Simulation summary

MgAs2N4 [R-3]
functional: r²SCAN
conventional cell volume (hexagonal axes, Z = 18): 1612 Å³